Rb2HCl (No. 123) / DFT (PBEsol) / volume of the unit cell (Z = 1): 128.6 Å³
Hf3Sn (No. 194) / MACE-MPA-0 (machine-learned potential) / volume of the unit cell (8 atoms): 173.2 Å³
Sr2La2Bi3 (No. 166) / r2SCAN+rVV10 / volume of the unit cell (hexagonal axes): 861.0 Å³ / number of atoms in the cell: 21
Lu3Y3Ni2 (Amm2) / r2SCAN meta-GGA / volume of the unit cell (Z = 2): 406.4 Å³ / volume per atom: 25.40 Å³
SmAgAs2 (Pnma) / r2SCAN meta-GGA / volume of the unit cell (Z = 4): 341.4 Å³ / volume per atom: 21.34 Å³
LiBSe2 (I-42d) / HSE06 hybrid DFT / volume of the unit cell: 281.6 Å³ / number of atoms in the cell: 16
FeHf2ZrN5 (No. 12) / r2SCAN meta-GGA / volume of the unit cell (Z = 8): 877.7 Å³ / volume per atom: 12.19 Å³
Ni2Mn3V3O12 (P1) / r2SCAN+rVV10 / volume of the unit cell (Z = 1): 195.8 Å³